DFT results

Crystal	Space group	System	Functional	c-axis phonon thermal conductivity κph at T = 300 K (Boltzmann transport equation, r²SCAN meta-GGA) [W/mK]	measured
rhombohedral ScSbPo3	R3m, No. 160	temperature: 300	r2SCAN+rVV10	1.09	-
orthorhombic CdIn3SnP5	C222_1, No. 20	temperature: 300	r2SCAN+rVV10	26.14	-
tetragonal CuBe2BS4	I-4, No. 82	temperature: 300	r²SCAN	20.34	-
tetragonal AgZn2GaS4	I-4, No. 82	temperature: 300	r2SCAN+rVV10	3.54	-
wurtzite BeO	-	temperature: 300	r²SCAN	376.59	thermal conductivity 2.2 W/(cm K) (ceramic, 99.5% BeO)
tetragonal CuBe2GaS4	I-4, No. 82	temperature: 300	r²SCAN	16.19	-
orthorhombic Cs3VSe4	Pnma, No. 62	temperature: 300	r²SCAN	0.19	-
rhombohedral NaCaI3	R3c, No. 161	temperature: 300	r²SCAN	0.85	-
Cs6BeBi2Te	R-3m	temperature: 300	r2SCAN+rVV10	0.43	-
ZnSiS3	C2221	temperature: 300	r2SCAN+rVV10	11.63	-